[GFN1-xTB (tight binding)] In₂GaAlP₄ in Cm, No. 8: unit-cell volume = 380.8 Å³, number of atoms in the cell = 16
[DFT-r2SCAN] gadolinium chromite in Pnma, No. 62 (remark: not the ground state): volume of the unit cell (20 atoms) = 224.1 Å³
[DFT-PBEsol] Lu₂ScAlO₆ in P6̄m2, No. 187: unit cell volume (10 atoms) = 121.2 Å³
[GFN1-xTB (tight binding)] Bi₅SbSe₄Te₅ in Cm, No. 8: volume of the conventional unit cell = 844.5 Å³, number of atoms in the cell = 30, volume per atom = 28.15 Å³